| Compound | Symmetry | Method | Atomic volume [A^3/atom] |
|---|---|---|---|
| Y2IrAuGa4 | Amm2 | r2SCAN | 18.6 |
| Rb2NaPuCl6 | P21/c | r2SCAN+U | 30.8 |
| La2Pt4CuSn3 | P-4m2 | r2SCAN | 21.8 |
| PdPt7Bi2Sb2 | I4/mmm | r2SCAN | 20.9 |